{"compound": "Zn₃CdRh₂", "space_group": "Cmmm", "method": "LDA", "unit cell volume [Å³]": 166.3, "number of formula units Z": 2}
{"compound": "cubic RuSe₂", "method": "OFR2", "unit cell volume (12 atoms) [Å³]": 209.4, "volume per atom [Å³]": 17.45}
{"compound": "LaPb₂RbCl₈", "space_group": "Pmmm", "method": "r²SCAN+rVV10", "unit cell volume (12 atoms) [Å³]": 349.2}
{"compound": "In₂Ba₂B₃N₃", "space_group": "P321", "method": "r2SCAN", "unit cell volume [Å³]": 201.4, "number of formula units Z": 1}